{"compound": "monoclinic Co₂F₇K₃", "space_group": "#5", "method": "r2SCAN+U", "unit cell volume (Z = 2) [Å³]": 349.2}
{"compound": "tetragonal Ag₂AsNaSe₄", "space_group": "#82", "method": "HSE06", "unit cell volume [Å³]": 445.1, "number of atoms in the cell": 16}
{"compound": "orthorhombic B₂K₃O₆Sm", "space_group": "#62", "method": "r2SCAN", "unit cell volume (Z = 4) [Å³]": 713.8}
{"compound": "orthorhombic O₄SiSr₂", "space_group": "#62", "method": "r2SCAN", "unit cell volume [Å³]": 448.8, "number of formula units Z": 4, "volume per atom [Å³]": 16.03}
{"compound": "trigonal CaSn₂Te₃", "space_group": "#164", "method": "PET-OMat-S (machine-learned potential)", "unit cell volume [Å³]": 199.4, "number of atoms in the cell": 6}
{"compound": "Li3LaPSb", "space_group": "P3m1", "method": "PBE", "unit cell volume (Z = 1) [Å³]": 122.8}
{"compound": "monoclinic CdO₂RbTl", "space_group": "#12", "method": "r2SCAN+rVV10", "unit cell volume [Å³]": 440.2, "number of atoms in the cell": 20, "volume per atom [Å³]": 22.01}
{"compound": "CuPt-ordered AsGa₂P", "method": "PBE", "unit cell volume (hexagonal axes, 12 atoms) [Å³]": 269.4}
{"compound": "monoclinic Pb₃Se₅TeZn₃", "space_group": "#8", "method": "rVV10", "unit cell volume [Å³]": 734.4, "number of atoms in the cell": 24}
{"compound": "tetragonal Ca₂Cu₂Fe₂O₉Sr₂", "space_group": "#123", "method": "r2SCAN+U", "unit cell volume (Z = 1) [Å³]": 209.8}
{"compound": "triclinic BeCl₅CsMg", "space_group": "#1", "method": "HSE06", "unit cell volume (Z = 1) [Å³]": 246.8}
{"compound": "orthorhombic F₅K₂Ni", "space_group": "#62", "method": "r2SCAN+U", "unit cell volume [Å³]": 449.6, "number of formula units Z": 4}
{"compound": "Pa2U2Sb3", "space_group": "P-4m2", "method": "PBE", "unit cell volume [Å³]": 201.0, "number of formula units Z": 1}
{"compound": "orthorhombic Cl₂LiNa", "space_group": "#38", "method": "HSE06", "unit cell volume (8 atoms) [Å³]": 192.0}
{"compound": "fcc Co", "method": "OFR2", "unit cell volume [Å³]": 41.52, "number of atoms in the cell": 4}
{"compound": "tetragonal CdF₂I₂K₂", "space_group": "#139", "method": "r2SCAN+rVV10", "unit cell volume (14 atoms) [Å³]": 365.3}
{"compound": "tetragonal O₂Si", "space_group": "#122", "method": "WC", "unit cell volume [Å³]": 167.3, "number of formula units Z": 4}
{"compound": "orthorhombic AgAlCuIn₃", "space_group": "#24", "method": "PET-OMat-S (machine-learned potential)", "unit cell volume (24 atoms) [Å³]": 523.7}
{"compound": "Pt3Cu2Ge", "space_group": "Cmmm", "method": "vdW-DF3-opt2", "unit cell volume (12 atoms) [Å³]": 167.5, "volume per atom [Å³]": 13.96}
{"compound": "orthorhombic As₂CoRh", "space_group": "#26", "method": "r2SCAN", "unit cell volume [Å³]": 114.9, "number of atoms in the cell": 8}
{"compound": "tetragonal BeNa₂S₄Sn", "space_group": "#82", "method": "HSE06", "unit cell volume [Å³]": 361.9, "number of atoms in the cell": 16}
{"compound": "Rh2AlSi2", "space_group": "C2/m", "method": "PET-MAD-S 1.6 (machine-learned potential)", "unit cell volume [Å³]": 143.2, "number of atoms in the cell": 10}
{"compound": "trigonal Hf₂Rh₉V", "space_group": "#164", "method": "r2SCAN", "unit cell volume [Å³]": 173.9, "number of atoms in the cell": 12}
{"compound": "tetragonal Ru₈Sn", "space_group": "#139", "method": "PBEsol", "unit cell volume [Å³]": 253.4, "number of atoms in the cell": 18}